DFT results

Crystal & Symmetry & Theory & Electronic density of states at the Fermi level N(E$_{F}$) [per eV per atom] \\
\hline
Y3Rh4In & P4/mmm & DFT (r2SCAN) & 0.41 \\